Calculated properties

CdAs2PbO6 in R3 was studied in SevenNet-l3i5 (machine-learned potential), where its volume of the unit cell (hexagonal axes) equals 534.1 Å³ and its number of formula units Z equals 3.
Within SevenNet-l3i5 (machine-learned potential), GaLaOTe2 in Pca21 is found to have a volume of the unit cell of 523.1 Å³, a number of atoms in the cell of 20 and a volume per atom of 26.16 Å³.
BaLu2Se4 in Pnma was studied in r2SCAN+rVV10, where its volume of the unit cell (Z = 4) equals 768.3 Å³.
Within r2SCAN, Y6Bi17NbO36 in P1 is found to have a volume of the unit cell (Z = 1) of 1015 Å³ and a volume per atom of 16.92 Å³.
GaNi2Ca in P63/mmc was studied in LDA, where its volume of the unit cell (Z = 2) equals 133.4 Å³.
Within PBE, phenacite-type trigermanium tetranitride is found to have a volume of the unit cell (14 atoms) of 178.2 Å³ and a volume per atom of 12.73 Å³.
In6RhSb2 in P-62m was studied in r2SCAN+rVV10, where its volume of the unit cell (9 atoms) equals 219.4 Å³.
Within PET-OMAD-S (machine-learned potential), Y2TlP3 in P-6m2 is found to have a volume of the unit cell of 136.3 Å³ and a number of formula units Z of 1.
Within SevenNet-0 (machine-learned potential), ordered InGa0.5Al1.5PN2 in P1 is found to have a volume of the unit cell of 183.3 Å³ and a number of atoms in the cell of 12.
NaZnSnSb in P21 was studied in r2SCAN, where its volume of the unit cell equals 425.9 Å³ and its number of formula units Z equals 4.
pyrite-type RuS2 in Pa-3 was studied in r2SCAN, where its volume of the unit cell (12 atoms) equals 178.6 Å³.
Within r2SCAN, ZnPt2Nb in P4/mmm is found to have a volume of the unit cell (4 atoms) of 60.64 Å³.
Al4CS2O2 in Cmc21 was studied in r2SCAN, where its volume of the unit cell (Z = 4) equals 587.4 Å³.
Within r2SCAN, AlCoCuSe4 in P4122 is found to have a volume of the unit cell (28 atoms) of 532.0 Å³ and a volume per atom of 19.00 Å³.
SrPdF6 in R-3m was studied in mBEEF, where its volume of the unit cell (hexagonal axes) equals 324.3 Å³, its number of atoms in the cell equals 24 and its volume per atom equals 13.51 Å³.
Within OFR2, PdAuSn in I4mm is found to have a volume of the unit cell (6 atoms) of 107.6 Å³ and a volume per atom of 17.93 Å³.
Sn2Si11C in Imm2 was studied in r2SCAN, where its volume of the unit cell equals 567.1 Å³ and its number of atoms in the cell equals 28.
Within r2SCAN, sodium nickel dioxide in Pmmn is found to have a volume of the unit cell of 77.89 Å³ and a number of atoms in the cell of 8.
rock-salt SnSb in Fm-3m was studied in LDA, where its volume of the unit cell equals 224.1 Å³ and its number of atoms in the cell equals 8.
Within r2SCAN+rVV10, NiCu2Y6Mg3 in Cmmm is found to have a volume of the unit cell of 572.6 Å³ and a number of formula units Z of 2.
WTa2Ge2 in P4/mbm was studied in PET-OMat-S (machine-learned potential), where its volume of the unit cell equals 163.9 Å³ and its number of formula units Z equals 2.
Within LDA, HgPb2SeTe2 in Imm2 is found to have a volume of the unit cell (Z = 2) of 342.6 Å³.
Ca2LiNS in P4/mmm was studied in PBEsol+D3, where its volume of the unit cell (Z = 1) equals 84.68 Å³.
AgPt2Mg4 in R-3m was studied in PET-OMat-S (machine-learned potential), where its volume of the unit cell (hexagonal axes, Z = 3) equals 388.5 Å³.
Within WC, chalcopyrite silver thioaluminate in I-42d is found to have a volume of the unit cell of 332.1 Å³ and a number of atoms in the cell of 16.
Ga2CoFe5 in Pbam was studied in r2SCAN, where its volume of the unit cell (16 atoms) equals 193.1 Å³ and its volume per atom equals 12.07 Å³.
magnesium hexafluorogermanate in Fm-3m was studied in r2SCAN, where its volume of the unit cell equals 427.5 Å³, its number of formula units Z equals 4 and its volume per atom equals 13.36 Å³.
zircon-type ytterbium vanadate was studied in SCAN, where its volume of the unit cell (24 atoms) equals 305.3 Å³.
Within rev-vdW-DF2, SnGeTe2 in Pmc21 is found to have a volume of the unit cell of 240.0 Å³, a number of formula units Z of 2 and a volume per atom of 30.00 Å³.
antimony(III) oxide fluoride in Pmn21 was studied in PBE, where its volume of the unit cell equals 101.8 Å³ and its number of formula units Z equals 2.
Within r2SCAN+rVV10, C18H11BrN3O4Re in P-1 is found to have a volume of the unit cell (76 atoms) of 854.2 Å³.
GeGa4Te7 in P-3m1 was studied in rev-vdW-DF2, where its volume of the unit cell (Z = 1) equals 321.0 Å³.